First-principles data

1. rhombohedral In4Pd2NiSr (R-3m): r²SCAN width of hyperbolic range 0.00 eV, mean interband ε2 from 800 to 2500 nm 28
2. monoclinic Nb3Sc2MgN6 (C2/m): r²SCAN width of hyperbolic range 0.62 eV, mean interband ε2 from 800 to 2500 nm 23
3. hexagonal Sn2In3AuCa3 (P-62m): r²SCAN width of hyperbolic range 0.00 eV, mean interband ε2 from 800 to 2500 nm 30
4. tetragonal SnPt4Ba2Ge3 (P-4m2): r²SCAN width of hyperbolic range 0.00 eV, mean interband ε2 from 800 to 2500 nm 32